First-principles data

## Ho2Ni2Pb [Cmmm]
r2SCAN results
unscreened Drude ħω_p: 4.70 eV
minimum unscreened plasma energy over polarizations: 2.68 eV
lowest plasmon energy: 13.85 eV
plasmonic figure of merit −ε′/ε″ at 633 nm: 0.10
solar absorptance α_s (opaque): 41 %
luminous transmittance of a 10 nm thick film: 29 %

## Cs3RhF6 [C2/m], +2% uniaxial strain along [010], other dimensions held
r2SCAN results
remark: doubtful
average electron effective mass: 2.34 m₀

## NbCu2 [I4/mmm]
PBEsol results
elastic constant C33: 218.3 GPa
elastic constant C44: 113.1 GPa
ν_H: 0.341
longitudinal wave speed c_L in a polycrystal: 5.320 km/s
shear sound speed (polycrystalline): 2.613 km/s
Debye temperature (elastic): 367.3 K

## Sc5As4Te [Immm]
r2SCAN results
density of electronic states at ε_F: 0.21 per eV per atom

## Cu6TiNbS8 [P-4m2]
r2SCAN results
⟨ε_2^inter⟩ (800–2500 nm): 0.85

## MoRu3 [P63/mmc]
r2SCAN results
ΔH_f: -0.05 eV/atom

## La3Rh9Sn3Si2 [P-62m]
r2SCAN results
5d orbital population per La atom (occupied states): 2.2
lanthanum 5d band centre (filled states only, Fermi level at zero): -3.16 eV
4f orbital population per La atom (occupied states): 0.2
lanthanum 4f band centre (filled states only, Fermi level at zero): -2.34 eV
4d orbital population per Rh atom (occupied states): 8.4
rhodium 4d band centre (filled states only, Fermi level at zero): -2.74 eV

## KAg2SbS3 [P-1], on the r2SCAN structure
r2SCAN0 results
calculated smallest valence-to-conduction band separation at the same k-point: 3.48 eV